DFT results

Compound	Space group	Theory	Result
RbKPdO2	#44	r2SCAN meta-GGA	frequency of the highest optical mode at q = 0 neglecting LO–TO splitting 512 cm^-1; ν (strongest IR line) 446 cm^-1; strength of the most intense infrared absorption line normalised to the summed strength of all lines 66 %; integrated intensity of the strongest infrared band 1301 km/mol per formula unit; total IR intensity per unit volume 23.19 km/mol per Å³
Ge3Cl4F4	#5	r2SCAN+rVV10	frequency of the highest optical mode at q = 0 neglecting LO–TO splitting 590 cm^-1
Rb2(N3)Br	#26	r2SCAN meta-GGA	frequency of the highest optical mode at q = 0 neglecting LO–TO splitting 2129 cm^-1; frequency of the most intense Raman mode in the 120–400 cm⁻¹ range 175 cm^-1; differential Raman cross-section per unit volume of the most intense peak between 120 and 400 cm⁻¹ 115.5 10⁻⁹ per cm and steradian; combined scattering efficiency of all Raman peaks from 120 to 400 cm⁻¹ (longitudinal optical phonons omitted) 201.9 10⁻⁹ per cm and steradian; area of the most intense Raman band in the 120–400 cm⁻¹ range as a percentage of the full-spectrum area 18 %
Li2PtH2	Immm	r2SCAN meta-GGA	frequency of the highest optical mode at q = 0 neglecting LO–TO splitting 2113 cm^-1; wavenumber of the softest optical phonon 282 cm^-1; frequency of H vibrating in phase with its periodic images 1205 cm^-1